1. ZnAu2(SO4)4 (Fdd2): DFT-r2SCAN E_hull 0.0 meV/atom, cohesive energy 3.97 eV/atom, crystallographic density Dx 4.45 g/cm^3, formation energy per atom including spin-orbit coupling -1.128 eV/atom
2. TaSBr (F-43m): DFT-r2SCAN highest Γ-point phonon frequency without LO–TO splitting 416 cm⁻¹, fraction of the total IR intensity in the strongest line 53 %, integrated molar absorption coefficient of the strongest IR line 69 km/mol per formula unit, ΣI_IR/V (all modes) 1.91 km/mol per Å³, frequency of the most intense IR-active mode 158 cm⁻¹
3. LaCuSe2 (P2_1/c), V_Cu center, at the defect's most favorable μ limit: r2SCAN with HSE06 band edges formation energy (charge 0, Fermi level at VBM) 0.65 eV, formation energy (charge -1, Fermi level at VBM) 0.67 eV
4. TlScZr2Se6 (P-31m): DFT-r2SCAN bulk modulus 26 GPa
5. CuCN2 (Cmcm): r2SCAN+rVV10 E_hull 288 meV/atom, cohesive energy 5.09 eV/atom, crystallographic density Dx 4.06 g/cm^3
6. C28H32B2N8O2S4U (P-1): r2SCAN+rVV10 shifted to the HSE06 gap refractive index n at 28° from [100] (λ = 589 nm) 1.76, refractive index (589 nm, 44° from c) 1.86, refractive index (589 nm, 46° from c) 1.97
7. FePt3Ni2 (P-1), ordered variant in C2/m: DFT-r2SCAN total magnetic moment per atom 1.0 μ_B/atom
8. CaZr4(PO4)6 (R-3), conduction-band electrons: HSE06 + SOC (remark: The electrons are so heavy that they may hop rather than move in bands, which the calculation assumes) maximum power factor divided by relaxation time at 300 K 4.4 ×10¹⁰ W/(m K² s), maximum power factor divided by relaxation time at 600 K 4.1 ×10¹⁰ W/(m K² s), maximum power factor divided by relaxation time at 900 K 4.2 ×10¹⁰ W/(m K² s)